At the r²SCAN+rVV10 with HSE06 band edges level, interstitial nitrogen (N_i) in 2H-tungsten diselenide shows a no-phonon line energy for electron trapping by the defect in charge state 0 of 0.85 eV, a reorganization energy for electron capture by the q = 0 defect of 0.09 eV, an average vibrational quantum for electron capture by a centre of charge 0 of 25 meV, a lower bound to the Huang-Rhys S factor for electron capture at a centre in charge state 0 of 3.5, a classical CC-diagram barrier to nonradiative electron trapping by a defect of charge 0 of 1.62 eV and a photoluminescence peak energy for radiative recombination of a conduction-band electron with the defect in charge state 0 of 0.76 eV.
At the r²SCAN with HSE06 band edges level, Ca on Al's site in Ca3Al2N4 in C2/c (remark: further charges may be stable) shows a no-phonon line energy for electron trapping by the defect in charge state 0 of 2.60 eV, a reorganization energy for electron capture by the q = 0 defect of 0.79 eV, an average vibrational quantum for electron capture by a centre of charge 0 of 60 meV, a lower bound to the Huang-Rhys S factor for electron capture at a centre in charge state 0 of 13.0, a classical CC-diagram barrier to nonradiative electron trapping by a defect of charge 0 of 1.05 eV and a photoluminescence peak energy for radiative recombination of a conduction-band electron with the defect in charge state 0 of 1.82 eV.
At the HSE06 hybrid DFT level, an oxygen interstitial (O_i) in monoclinic gallium oxide (remark: further charges may be stable) shows a no-phonon line energy for electron trapping by the defect in charge state +1 of 2.99 eV, a reorganization energy for electron capture by the q = +1 defect of 1.93 eV, an average vibrational quantum for electron capture by a centre of charge +1 of 67 meV, a lower bound to the Huang-Rhys S factor for electron capture at a centre in charge state +1 of 28.9, a classical CC-diagram barrier to nonradiative electron trapping by a defect of charge +1 of 0.15 eV and a photoluminescence peak energy for radiative recombination of a conduction-band electron with the defect in charge state +1 of 1.06 eV.
At the r²SCAN with HSE06 band edges level, a vacant silicon site (Va_Si) in wurtzite-derived zinc silicon nitride (remark: further charges may be stable) shows a no-phonon line energy for electron trapping by the defect in charge state +1 of 2.87 eV, a reorganization energy for electron capture by the q = +1 defect of 1.14 eV, a photoluminescence peak energy for radiative recombination of a conduction-band electron with the defect in charge state +1 of 1.73 eV and a free-to-bound emission linewidth at 300 K (electron capture in charge state +1) of 0.69 eV.
According to r²SCAN with HSE06 band edges, a vacant zinc site (Va_Zn) in zinc sulfate (ZnSO4) in Pnma, No. 62 (remark: By its imaginary polar vibration the perfect crystal would distort at 0 K, and these numbers are for the undistorted form) has a no-phonon line energy for electron trapping by the defect in charge state -1 of 4.30 eV, a reorganization energy for electron capture by the q = -1 defect of 1.95 eV, an average vibrational quantum for electron capture by a centre of charge -1 of 86 meV, a classical CC-diagram barrier to nonradiative electron trapping by a defect of charge -1 of 0.71 eV, a photoluminescence peak energy for radiative recombination of a conduction-band electron with the defect in charge state -1 of 2.35 eV and a free-to-bound emission linewidth at 300 K (electron capture in charge state -1) of 1.00 eV.
According to r²SCAN+rVV10 with HSE06 band edges, F on Te's site in wurtzite MgTe in P63mc (remark: further charges may be stable) has a zero-phonon line for hole capture in charge state -1 of 2.38 eV, a reorganisation energy λ for hole capture by a centre of charge -1 of 0.87 eV, an average phonon energy for hole capture in charge state -1 of 25 meV, a Huang–Rhys factor (lower bound) for hole capture in the -1 charge state of 34.3, a classical hole capture barrier (q = -1) of 0.66 eV and a peak photon energy emitted if hole capture by the -1 charge state is radiative of 1.51 eV.
According to r²SCAN+rVV10 with HSE06 band edges, a strontium interstitial (Sr_i) in Sr2ZnP2 in Cmc21, No. 36 (remark: further charges may be stable) has a zero-phonon line for hole capture in charge state +1 of 1.16 eV, a reorganisation energy λ for hole capture by a centre of charge +1 of 0.42 eV, an average phonon energy for hole capture in charge state +1 of 20 meV, a Huang–Rhys factor (lower bound) for hole capture in the +1 charge state of 20.9, a classical hole capture barrier (q = +1) of 0.32 eV and a peak photon energy emitted if hole capture by the +1 charge state is radiative of 0.73 eV.
At the r²SCAN with HSE06 band edges level, Cl on O's site in K6Si2O7 in P21/c (site 4e at 0.43 0.66 0.63) shows a zero-phonon line for hole capture in charge state 0 of 4.09 eV, a reorganisation energy λ for hole capture by a centre of charge 0 of 2.59 eV, an average phonon energy for hole capture in charge state 0 of 50 meV, a Huang–Rhys factor (lower bound) for hole capture in the 0 charge state of 52.0, a classical hole capture barrier (q = 0) of 0.22 eV and a peak photon energy emitted if hole capture by the 0 charge state is radiative of 1.50 eV.
At the DD-RSH-CAM level, a fluorine dopant on a sulfur site (F_S) in 3R-molybdenum disulfide in R3m, No. 160 (crystallographic site 3a located at 0, 0, 0.42) shows a no-phonon line energy for electron trapping by the defect in charge state +1 of 0.82 eV, a reorganization energy for electron capture by the q = +1 defect of 0.30 eV, an average vibrational quantum for electron capture by a centre of charge +1 of 16 meV, a lower bound to the Huang-Rhys S factor for electron capture at a centre in charge state +1 of 18.8, a classical CC-diagram barrier to nonradiative electron trapping by a defect of charge +1 of 0.23 eV and a photoluminescence peak energy for radiative recombination of a conduction-band electron with the defect in charge state +1 of 0.52 eV.
At the r²SCAN with HSE06 band edges level, Cd on Ag's site in AgCuS in Cmcm shows a zero-phonon line for hole capture in charge state 0 of 0.74 eV, a reorganisation energy λ for hole capture by a centre of charge 0 of 0.29 eV, an average phonon energy for hole capture in charge state 0 of 18 meV, a classical hole capture barrier (q = 0) of 0.18 eV, a peak photon energy emitted if hole capture by the 0 charge state is radiative of 0.46 eV and a PL FWHM (300 K, hole capture, initial charge 0) of 0.29 eV.
At the r²SCAN+rVV10 with HSE06 band edges level, a tantalum dopant on a tungsten site (Ta_W) in WO(P2O7) in C2/m, No. 12 shows a no-phonon line energy for electron trapping by the defect in charge state 0 of 2.33 eV.
At the r²SCAN with HSE06 band edges level, Nb on Hf's site in Sr3CaHf4O12 in Pm (site 2c at 0.49 0.25 0.97) (remark: further charges may be stable) shows a zero-phonon line for hole capture in charge state 0 of 4.41 eV, a reorganisation energy λ for hole capture by a centre of charge 0 of 1.01 eV, an average phonon energy for hole capture in charge state 0 of 82 meV, a Huang–Rhys factor (lower bound) for hole capture in the 0 charge state of 12.3, a classical hole capture barrier (q = 0) of 2.84 eV and a peak photon energy emitted if hole capture by the 0 charge state is radiative of 3.40 eV.
At the r²SCAN with HSE06 band edges level, Mn on In's site in RbIn5S8 in C2/m (site 4i at 0.15 0 0.42) shows a zero-phonon line for hole capture in charge state -1 of 1.30 eV.
At the r²SCAN+rVV10 with HSE06 band edges level, Pb on Te's site in rock-salt PbTe in Fm-3m shows a no-phonon line energy for electron trapping by the defect in charge state -1 of 0.66 eV, a reorganization energy for electron capture by the q = -1 defect of 0.12 eV, an average vibrational quantum for electron capture by a centre of charge -1 of 10 meV, a lower bound to the Huang-Rhys S factor for electron capture at a centre in charge state -1 of 11.7, a classical CC-diagram barrier to nonradiative electron trapping by a defect of charge -1 of 0.60 eV and a photoluminescence peak energy for radiative recombination of a conduction-band electron with the defect in charge state -1 of 0.54 eV.
According to r²SCAN with HSE06 band edges, a chromium dopant on a cadmium site (Cr_Cd) in Cd2Si2AsP3 in C2, No. 5 has a zero-phonon line for hole capture in charge state -1 of 1.47 eV, a reorganisation energy λ for hole capture by a centre of charge -1 of 0.11 eV, a peak photon energy emitted if hole capture by the -1 charge state is radiative of 1.35 eV and a PL FWHM (300 K, hole capture, initial charge -1) of 0.18 eV.
According to r²SCAN with HSE06 band edges, interstitial Mg in MgS in R3m (remark: further charges may be stable) has a zero-phonon line for hole capture in charge state +1 of 3.68 eV, an average phonon energy for hole capture in charge state +1 of 33 meV and a peak photon energy emitted if hole capture by the +1 charge state is radiative of 2.68 eV.
At the r²SCAN with HSE06 band edges level, a cadmium dopant on a silver site (Cd_Ag) in silver fluorosulfate (AgSO3F) in P21, No. 4 (crystallographic site 2a located at 0.21, 0.53, 0.22) shows a zero-phonon line for hole capture in charge state -1 of 3.23 eV, a reorganisation energy λ for hole capture by a centre of charge -1 of 1.06 eV, an average phonon energy for hole capture in charge state -1 of 45 meV, a peak photon energy emitted if hole capture by the -1 charge state is radiative of 2.18 eV and a PL FWHM (300 K, hole capture, initial charge -1) of 0.61 eV.
According to r²SCAN+rVV10 with HSE06 band edges, an antimony antisite on the gallium site (Sb_Ga) in Ga4Sb3As in P-43m, No. 215 (remark: further charges may be stable) has a no-phonon line energy for electron trapping by the defect in charge state +2 of 0.30 eV, a reorganization energy for electron capture by the q = +2 defect of 0.16 eV, an average vibrational quantum for electron capture by a centre of charge +2 of 17 meV, a lower bound to the Huang-Rhys S factor for electron capture at a centre in charge state +2 of 9.2 and a classical CC-diagram barrier to nonradiative electron trapping by a defect of charge +2 of 0.03 eV.
According to r²SCAN with HSE06 band edges, a titanium dopant on a niobium site (Ti_Nb) in BaAlNbO5 in C2/c, No. 15 (remark: further charges may be stable) has a no-phonon line energy for electron trapping by the defect in charge state 0 of 3.30 eV, a reorganization energy for electron capture by the q = 0 defect of 1.23 eV, an average vibrational quantum for electron capture by a centre of charge 0 of 61 meV, a lower bound to the Huang-Rhys S factor for electron capture at a centre in charge state 0 of 20.1, a classical CC-diagram barrier to nonradiative electron trapping by a defect of charge 0 of 0.88 eV and a photoluminescence peak energy for radiative recombination of a conduction-band electron with the defect in charge state 0 of 2.07 eV.
At the r²SCAN with HSE06 band edges level, a zirconium dopant on an yttrium site (Zr_Y) in Y2OS2 in P21/c, No. 14 (crystallographic site 4e, x/a = 0.08, y/b = 0.14, z/c = 0.32) (remark: further charges may be stable) shows a zero-phonon line for hole capture in charge state 0 of 2.77 eV, a reorganisation energy λ for hole capture by a centre of charge 0 of 0.52 eV, an average phonon energy for hole capture in charge state 0 of 50 meV, a Huang–Rhys factor (lower bound) for hole capture in the 0 charge state of 10.5, a classical hole capture barrier (q = 0) of 2.44 eV and a peak photon energy emitted if hole capture by the 0 charge state is radiative of 2.25 eV.
At the DD-RSH-CAM level, an iron dopant on a zinc site (Fe_Zn) in zinc selenide (ZnSe) shows a no-phonon line energy for electron trapping by the defect in charge state +1 of 2.44 eV, a reorganization energy for electron capture by the q = +1 defect of 0.13 eV, a photoluminescence peak energy for radiative recombination of a conduction-band electron with the defect in charge state +1 of 2.31 eV and a free-to-bound emission linewidth at 300 K (electron capture in charge state +1) of 0.20 eV.
At the r²SCAN with HSE06 band edges level, interstitial V in Zn4V2O9 in P21 (remark: further charges may be stable) shows a no-phonon line energy for electron trapping by the defect in charge state +4 of 2.34 eV, a reorganization energy for electron capture by the q = +4 defect of 0.79 eV and a photoluminescence peak energy for radiative recombination of a conduction-band electron with the defect in charge state +4 of 1.56 eV.
At the DD-RSH-CAM level, a vacant oxygen site (Va_O) in tricalcium tungstate (Ca3WO6) in P21/c, No. 14 (crystallographic site 4e, x/a = 0.17, y/b = 0.18, z/c = 0.45) (remark: further charges may be stable) shows a zero-phonon line for hole capture in charge state +1 of 4.82 eV, a reorganisation energy λ for hole capture by a centre of charge +1 of 1.59 eV, an average phonon energy for hole capture in charge state +1 of 52 meV, a classical hole capture barrier (q = +1) of 1.65 eV, a peak photon energy emitted if hole capture by the +1 charge state is radiative of 3.23 eV and a PL FWHM (300 K, hole capture, initial charge +1) of 0.77 eV.
According to HSE06 hybrid DFT, a titanium dopant on an yttrium site (Ti_Y) in orthorhombic yttrium fluoride in Pnma, No. 62 (remark: further charges may be stable) has a no-phonon line energy for electron trapping by the defect in charge state +1 of 6.07 eV, a reorganization energy for electron capture by the q = +1 defect of 1.92 eV, an average vibrational quantum for electron capture by a centre of charge +1 of 58 meV, a lower bound to the Huang-Rhys S factor for electron capture at a centre in charge state +1 of 33.0, a classical CC-diagram barrier to nonradiative electron trapping by a defect of charge +1 of 2.24 eV and a photoluminescence peak energy for radiative recombination of a conduction-band electron with the defect in charge state +1 of 4.14 eV.